Calculations on GaCo₂Tb₆ [#71] with r²SCAN yield an E_hull of 12 meV per atom, a DOS at EF of 0.58 per eV per atom, a bare Sommerfeld coefficient of 12.42 mJ/(mol K²), a density of 8.65 g/cm^3 and a net magnetic moment excluding 4f moments of 0.00 μB per formula unit.